Computed values

We ran DFT-LDA on B1 zinc telluride and found that its cell volume V is 174.0 Å³ and its number of atoms in the cell is 8.

When the hafnium aluminum carbide Hf4Al3C6 (No. 194) is calculated with r2SCAN meta-GGA, the cell volume V (26 atoms) is 310.1 Å³ and the volume per atom is 11.93 Å³.

We ran MACE-MPA-0 (machine-learned potential) on the magnesium tungsten oxide Mg3WO6 (No. 14) and found that its cell volume V (20 atoms) is 215.0 Å³ and its volume per atom is 10.75 Å³.

We ran r2SCAN meta-GGA on tetragonal spinel magnesium manganite and found that its cell volume V is 303.8 Å³ and its number of atoms in the cell is 28.

We ran r2SCANh on MgGeAs2 (I-42d) and found that its cell volume V (Z = 4) is 391.8 Å³.

We ran PET-OMat-S (machine-learned potential) on the titanium nickel germanide TiNiGe (No. 187) and found that its cell volume V is 41.67 Å³, its number of formula units Z is 1 and its volume per atom is 13.89 Å³.

When the thallium cadmium tin selenide Tl2CdSnSe4 (No. 121) is calculated with optB88-vdW, the cell volume V (16 atoms) is 461.4 Å³.

When TaIrCo (P63/mmc) is calculated with DFT (PBEsol), the cell volume V (Z = 2) is 81.84 Å³ and the volume per atom is 13.64 Å³.

When As3La4S (No. 65) is calculated with r2SCAN+rVV10, the cell volume V is 454.2 Å³, the number of formula units Z is 2 and the volume per atom is 28.39 Å³.

When TiZr2O6 (C222) is calculated with r2SCAN meta-GGA, the cell volume V is 419.1 Å³, the number of atoms in the cell is 18 and the volume per atom is 23.28 Å³.

When Sc3In (Pm-3m) is calculated with HSE06 hybrid DFT, the cell volume V (Z = 1) is 93.76 Å³.

We ran r2SCAN meta-GGA on TaNbAs2 (Imm2) and found that its cell volume V is 139.9 Å³ and its number of atoms in the cell is 8.

When the Nb-Ni-Al compound NbNi2Al (No. 194) is calculated with DFT (PBEsol), the cell volume V is 106.1 Å³ and the number of atoms in the cell is 8.

We ran DFT (PBEsol) on the Ti-Pt-Al compound TiPtAl2 (No. 123) and found that its cell volume V is 60.19 Å³ and its number of atoms in the cell is 4.

When alpha-bismuth ferrite is calculated with HSE06 hybrid DFT, the cell volume V (hexagonal axes) is 376.6 Å³ and the number of atoms in the cell is 30.

We ran DFT (PBE) on NiCoSi4 (R-3m) and found that its cell volume V (hexagonal axes, Z = 3) is 233.8 Å³.

When the Co-Ni-Cu compound CoNi2Cu (No. 166) is calculated with r2SCAN meta-GGA, the cell volume V (hexagonal axes) is 129.4 Å³, the number of formula units Z is 3 and the volume per atom is 10.78 Å³.

When the Sm-Ru-Os compound Sm2RuOs3 (No. 194) is calculated with r2SCAN meta-GGA, the cell volume V (12 atoms) is 220.0 Å³.

When BBrMg2N2 (No. 15) is calculated with PET-MAD-S 1.6 (machine-learned potential), the cell volume V is 368.4 Å³, the number of formula units Z is 4 and the volume per atom is 15.35 Å³.

We ran r2SCAN meta-GGA on As24CdGe16MnP8Zn14 (No. 1) and found that its cell volume V (64 atoms) is 1412 Å³.

When the sodium hafnium fluoride NaHfF5 (No. 15) is calculated with r2SCAN meta-GGA, the cell volume V is 458.1 Å³ and the number of formula units Z is 4.

When Tl4SrV2O8 (Pnnm) is calculated with r2SCAN+rVV10, the cell volume V is 540.0 Å³, the number of atoms in the cell is 30 and the volume per atom is 18.00 Å³.

We ran r2SCAN meta-GGA on the lithium yttrium protactinium sulfide Li2Y2PaS6 (No. 12) and found that its cell volume V (Z = 2) is 504.5 Å³ and its volume per atom is 22.93 Å³.

We ran DFT (PBEsol) on ordered Sc0.5Al0.5N (No. 12) and found that its cell volume V (16 atoms) is 157.6 Å³ and its volume per atom is 9.851 Å³.

We ran r2SCAN+SOC on AsBZr2 (No. 63) and found that its cell volume V is 270.8 Å³ and its number of atoms in the cell is 16.

We ran DFT (PBE) on Ge3N2O3 (Cmc21) and found that its cell volume V is 359.5 Å³ and its number of formula units Z is 4.

When the hafnium tantalum fluoride HfTaF6 (No. 225) is calculated with DFT (PBEsol) (remark: doubtful: a missing or small moment may come from starting with too little spin, or none), the cell volume V is 553.3 Å³, the number of formula units Z is 4 and the volume per atom is 17.29 Å³.

When HfTeSe (P-3m1) is calculated with optB88-vdW, the cell volume V (12 atoms) is 339.9 Å³.

When AgCuIn4 (I422) is calculated with DFT (PBEsol), the cell volume V (Z = 2) is 244.1 Å³ and the volume per atom is 20.34 Å³.

We ran HSE06 hybrid DFT on the Mg-Mn-Sn compound MgMn4Sn (No. 216) and found that its cell volume V is 311.4 Å³ and its number of atoms in the cell is 24.

We ran rVV10 on C8H6Br4 (P-1) and found that its cell volume V (18 atoms) is 258.2 Å³.

When As2K2Si (No. 72) is calculated with HSEsol, the cell volume V is 577.2 Å³ and the number of formula units Z is 4.